Calculated properties

Q: What does hybrid DFT (HSE06) give for TaN in P-62m (-0.8% biaxial strain in the (0001) plane)?
A: The density of states within about 0.2 eV of the Fermi level is 0.065 states/eV per atom, the energy relative to the unstrained cell is 3.407 meV/atom and the mean in-plane stress, positive in tension is -6.109 GPa.

Task: estimate the DFT (r2SCAN) result for FeNi6 in R-3m.
Answer: density of states within about 0.2 eV of the Fermi level 1.103 states/eV per atom, spin polarisation near the Fermi level -74.59 % and largest spin moment on one atom 2.839 μB

Task: estimate the rev-vdW-DF2 result for a (001)-oriented surface of Ba4PoI4 in C2/m, No. 12 (10.4 Å film).
Answer: density of states within about 0.2 eV of the Fermi level 0.513 states/eV per atom

Q: What does DFT (r2SCAN) give for Al5NbTi2 in I4/mmm, No. 139?
A: The density of states within about 0.2 eV of the Fermi level is 0.570 states/eV per atom, the shear modulus (Hill average) is 84.27 GPa, the Young's modulus (Hill average) is 207.3 GPa, the elastic constant C11 is 199.8 GPa, the elastic constant C12 is 101.7 GPa and the elastic constant C13 is 83.27 GPa.

Q: What does WC give for Cu5ZrP in P4/mmm, No. 123 (on the lattice of ZrIr5P)?
A: The density of states within about 0.2 eV of the Fermi level is 0.705 states/eV per atom.

Task: estimate the DFT (LDA) result for Ti3RuCN in Imm2.
Answer: density of states within about 0.2 eV of the Fermi level 0.746 states/eV per atom

Task: estimate the DFT (r2SCAN) result for In2AuPd in P-3m1, No. 164 (+3% biaxial strain in the (0001) plane).
Answer: density of states within about 0.2 eV of the Fermi level 0.397 states/eV per atom, mean Fermi velocity 9.779 10⁵ m/s, energy relative to the unstrained cell 16.07 meV/atom and mean in-plane stress, positive in tension 3.957 GPa

Q: What does DFT-PBEsol give for Pd2Ti in I4/mmm, No. 139?
A: The density of states within about 0.2 eV of the Fermi level is 0.703 states/eV per atom and the mean Fermi velocity is 3.262 10⁵ m/s.